Calculated properties

[r2SCAN with HSE06 band edges] Zn2SnSiAs4 (space group I-4, #82), Sn monovacancy (VSn) (remark: further charges may be stable): spectral width of the emission at T = 300 K (h⁺ capture, initial q = -3) = 0.19 eV
[r2SCAN with HSE06 band edges] ZnCN2 (space group I-42d, #122), N antisite on the Zn site (NZn): PL FWHM (300 K, electron capture, initial charge 0) = 0.50 eV
[r2SCAN with HSE06 band edges] Cu2SiSeS2 (space group Imm2, #44), Si antisite on the Cu site (SiCu) (remark: further charges may be stable): spectral width of the emission at T = 300 K (h⁺ capture, initial q = 0) = 0.33 eV
[r2SCAN with HSE06 band edges] Li6Ho(BO3)3 (space group P2_1/c, #14), N dopant on an O site (NO), 4e Wyckoff site, (x, y, z) = (0.35, 0.69, 0.16): PL FWHM (300 K, electron capture, initial charge 0) = 0.86 eV
[r2SCAN+rVV10 with HSE06 band edges] Ba4In2Te2Se5 (space group P4/mbm, #127), K dopant on a Ba site (KBa), 4e Wyckoff site, (x, y, z) = (0, 0, 0.29) (remark: further charges may be stable): PL FWHM (300 K, electron capture, initial charge 0) = 0.37 eV
[r2SCAN with HSE06 band edges] SrSc2F8 (space group C2/m), Sr on Sc's site (remark: further charges may be stable): PL FWHM (300 K, electron capture, initial charge 0) = 1.01 eV
[r2SCAN with HSE06 band edges] alpha-GaPO4 (space group P3_121, #152), S dopant on an O site (SO), 6c position, (x, y, z) = (0.13, 0.73, 0.8): PL FWHM (300 K, electron capture, initial charge +1) = 0.71 eV
[r2SCAN with HSE06 band edges] FeAsS (space group P21/c), P on S's site: PL FWHM (300 K, electron capture, initial charge 0) = 0.23 eV
[r2SCAN with HSE06 band edges] BaZnPF (space group P4/nmm, #129), Ni dopant on a Zn site (NiZn): PL FWHM (300 K, electron capture, initial charge +1) = 0.30 eV
[DD-RSH-CAM] α-Si3N4 (space group P31c), interstitial Zn: PL FWHM (300 K, electron capture, initial charge +2) = 0.68 eV
[r2SCAN with HSE06 band edges] scheelite-type CaMoO4 (space group I41/a), Ca on Mo's site: spectral width of the emission at T = 300 K (h⁺ capture, initial q = -2) = 0.59 eV
[r2SCAN with HSE06 band edges] KPO3 (space group P2_1/c, #14), S dopant on an O site (SO), 4e Wyckoff site, (x, y, z) = (0.27, 0.55, 0.03) (remark: further charges may be stable): PL FWHM (300 K, electron capture, initial charge +2) = 1.13 eV
[r2SCAN with HSE06 band edges] Mg3TeO6 (space group R3, #146), O monovacancy (VO), 9b site (0.05, 0.37, 0.28) (remark: further charges may be stable): PL FWHM (300 K, electron capture, initial charge +2) = 0.81 eV
[r2SCAN with HSE06 band edges] CdSnF6 (space group R-3, #148), Nb dopant on a Sn site (NbSn) (remark: further charges may be stable): spectral width of the emission at T = 300 K (h⁺ capture, initial q = 0) = 0.76 eV
[r2SCAN with HSE06 band edges] AlF3 (space group Cmcm, #63), Ge dopant on an Al site (GeAl), Wyckoff 8d, x = 0.25, y = 0.25, z = 0: spectral width of the emission at T = 300 K (h⁺ capture, initial q = 0) = 1.09 eV
[r2SCAN with HSE06 band edges] Cu6Zn3Sn3Se4S8 (space group Cm), Sb on Sn's site, site 2a at 0.0 0 0.51: spectral width of the emission at T = 300 K (h⁺ capture, initial q = 0) = 0.19 eV